DFT results

- amorphous 72SiO2–22Al2O3–6.1TiO2 (mol%): a learned potential density 2.407 g/cm³, number density 70.720 atoms/nm³, mean coordination of the cations 4.110
- CoTeSe2 (C2/m): r²SCAN theoretical band gap with spin-orbit coupling 0.00 eV
- Pd2TiHf3 (P4mm): r²SCAN+rVV10 density of states within about 0.2 eV of the Fermi level 0.618 states/eV per atom
- TaZnO3F (P-1), F-site vacancy (VF), optimal growth conditions for forming the defect: r²SCAN with HSE06 band edges (remark: further charges may be stable) formation energy with Fermi level at valence band top (charge +1) -3.10 eV, formation energy with Fermi level at valence band top (charge 0) 1.91 eV, formation energy with Fermi level at valence band top (charge -1) 6.09 eV
- Al3Ni2V (P4/mmm): r²SCAN net magnetic moment 0.00 μB per atom
- KNOF2 (Pnma): r²SCAN gap slope with pressure 8.9 meV/GPa, theoretical gap slope with log volume -0.16 eV, theoretical least direct gap slope with log volume -0.05 eV, hydrostatic bulk modulus 17.6 GPa
- Tl2VF6 (Fm-3m), +1.6% uniaxial strain along [111]: GGA-PBEsol lattice constant a 8.505 Å, density 6.196 g/cm³, mean distance to the nearest neighbour 2.102 Å, shortest distance from Tl to its first shell of neighbours 3.000 Å, longest distance from Tl to its first shell of neighbours 3.044 Å, mean transverse strain -0.581 %
- Mo2PrTlO8 (Pbcn): r²SCAN field gradient Vzz (Tl) -5.20 ×10²¹ V/m², field gradient's asymmetry (Tl) 0.86, field gradient Vzz (Mo) -8.31 ×10²¹ V/m², field gradient's asymmetry (Mo) 0.41, quadrupole coupling size (Mo) 4.42 MHz, highest NQR line (Mo) 1.29 MHz
- Y3LaBaSi3O13 (P-1): HSE theoretical least direct gap 6.52 eV, theoretical band gap with spin-orbit coupling 6.52 eV
- TiInTl2Br6 (P-1): r²SCAN+U+rVV10 electron density of states mass 1.3 m_e, effective density of conduction states at 300 K 3.9e+19 per cm³, distance to the next conduction band of its spin 0.05 eV, distance to the conduction bottom of the other spin 0.69 eV, hole mass 3.0 m_e, hole density of states mass 2.4 m_e
- Sn2Cu2Mg2La (R-3m): r²SCAN field gradient Vzz (La) 0.71 ×10²¹ V/m², field gradient's asymmetry (La) 0.00, quadrupole coupling size (La) 3.55 MHz, highest NQR line (La) 0.760 MHz, field gradient Vzz (Mg) -0.11 ×10²¹ V/m², field gradient's asymmetry (Mg) 0.00
- Pt2Y6Se3S (C2/m): r²SCAN field gradient Vzz (S) 1.98 ×10²¹ V/m², field gradient's asymmetry (S) 0.01, quadrupole coupling size (S) 3.32 MHz, highest NQR line (S) 1.66 MHz
- TlGeBr2Cl (Cm): r²SCAN+rVV10 hole density of states mass 0.14 m_e, effective density of valence states at 300 K 1.3e+18 per cm³, distance to the next valence band 2.29 eV
- TaHfCAs (P63mc): r²SCAN (remark: metallic, and in good metals electrons carry most of the heat) bulk over shear modulus 1.50, longitudinal sound speed 5.61 km/s, transverse sound speed 3.34 km/s, mean sound speed 3.69 km/s, Debye temperature 447 K, minimum lattice thermal conductivity 1.1 W/(m K)
- ScYLa2O (P4/mmm): r²SCAN+rVV10 width of hyperbolic range 0.00 eV, mean interband ε2 from 800 to 2500 nm 34
- FeTi3N (Cmcm): r²SCAN plasma frequency 1.47 eV, rms Fermi velocity 1.61 ×10⁵ m/s, resistivity times mean free path 40.0 ×10⁻¹⁶ Ω m², lowest plasma frequency 1.01 eV, highest plasma frequency 1.92 eV, resistivity times mean free path along best axis 25.0 ×10⁻¹⁶ Ω m²
- Mg2SrSb2 (P-3m1), C incorporated on the Sb sublattice (CSb): r²SCAN+rVV10 with HSE06 band edges transition level above valence band (0/-1) 0.04 eV, transition level below conduction band (0/-1) 1.47 eV
- Hf3Y/amorphous ZrO2 gate stack: r²SCAN with HSE06 band edges (remark: a learned potential made the glass; doubtful) hole barrier 4.299 eV
- Ag2CdO4 (I41/a), interstitial O, in equilibrium with the phases into which the crystal would decompose: r²SCAN with HSE06 band edges formation energy with Fermi level at valence band top (charge 0) 1.88 eV
- MoNiF6 (R-3), -1.2% [0001] uniaxial strain: HSE theoretical band gap 2.31 eV
- Zr3Hf3GeSi2 (P-62m), (11-20) biaxial strain, ε = +0.5%: GGA-PBEsol (remark: doubtful) density of states within about 0.2 eV of the Fermi level 0.602 states/eV per atom
- VPdTe4, Bi substituting for V in a sheet, 1 in 6: GGA-PBEsol lattice constant a 3.771 Å, lattice constant b 6.158 Å, height between the outermost atoms 4.138 Å, mean distance from the doped site to its 6 nearest neighbours 3.060 Å, change in area per atom 3.521 %
- Zr2PdNi2, (100) film, about 10 Å thick (on the ordered crystal's own axes), with Cu for the outermost Ni: HSE density of states within about 0.2 eV of the Fermi level 0.526 states/eV per atom
- corundum-type Mg4Ta2O9 (P-3c1): SCAN formation energy -3.12 eV per atom